Calculated properties

r²SCAN+rVV10 predicts that Bi6TeO12 [R-3] has an average phonon frequency of the Bi atoms of 109 cm^-1, an average phonon frequency of the Te atoms of 245 cm^-1 and an average phonon frequency of the O atoms of 364 cm^-1. r²SCAN+rVV10 predicts that α-Mg3Bi2 has an average phonon frequency of the Mg atoms of 179 cm^-1 and an average phonon frequency of the Bi atoms of 69 cm^-1. DFT-r2SCAN gives ScNiSi [Pnma] an average phonon frequency of the Sc atoms of 213 cm^-1, an average phonon frequency of the Ni atoms of 174 cm^-1 and an average phonon frequency of the Si atoms of 303 cm^-1. r²SCAN+U gives K2LiMnO4 [C2/m] an average phonon frequency of the K atoms of 128 cm^-1, an average phonon frequency of the Li atoms of 412 cm^-1, an average phonon frequency of the Mn atoms of 364 cm^-1 and an average phonon frequency of the O atoms of 390 cm^-1. r²SCAN+rVV10 predicts that LuSBr [Pmmn] has an average phonon frequency of the Lu atoms of 105 cm^-1, an average phonon frequency of the S atoms of 251 cm^-1 and an average phonon frequency of the Br atoms of 109 cm^-1. r²SCAN+U predicts that AgZnFeF6 [P-31c] has an average phonon frequency of the Ag atoms of 82 cm^-1, an average phonon frequency of the Zn atoms of 183 cm^-1, an average phonon frequency of the Fe atoms of 272 cm^-1 and an average phonon frequency of the F atoms of 283 cm^-1. DFT-r2SCAN gives BeCdGe2P4 [I-4] an average phonon frequency of the Be atoms of 449 cm^-1, an average phonon frequency of the Cd atoms of 114 cm^-1, an average phonon frequency of the Ge atoms of 195 cm^-1 and an average phonon frequency of the P atoms of 306 cm^-1. r²SCAN+rVV10 gives Cs2AgNbSe4 [Fddd] an average phonon frequency of the Cs atoms of 54 cm^-1, an average phonon frequency of the Ag atoms of 88 cm^-1, an average phonon frequency of the Nb atoms of 224 cm^-1 and an average phonon frequency of the Se atoms of 132 cm^-1. DFT-r2SCAN gives Al5P3S3 [Pmm2] an average phonon frequency of the Al atoms of 317 cm^-1, an average phonon frequency of the P atoms of 312 cm^-1 and an average phonon frequency of the S atoms of 250 cm^-1. DFT-r2SCAN gives AgPN2 [I-42d] an average phonon frequency of the Ag atoms of 98 cm^-1, an average phonon frequency of the P atoms of 549 cm^-1 and an average phonon frequency of the N atoms of 619 cm^-1. DFT-r2SCAN predicts that KYBeF6 [P21/m] has an average phonon frequency of the K atoms of 112 cm^-1, an average phonon frequency of the Y atoms of 205 cm^-1, an average phonon frequency of the Be atoms of 725 cm^-1 and an average phonon frequency of the F atoms of 294 cm^-1.